Computed values

| Crystal | Symmetry | System | Theory | Density of states within about 0.4 eV of the Fermi level [states/eV per atom] |
|---|---|---|---|---|
| Ga4PAsSb2 | R3m | neutral As-on-Ga antisite (next to 3 P and 1 Sb), 32-atom cell | DFT (PBEsol) | 0.086 |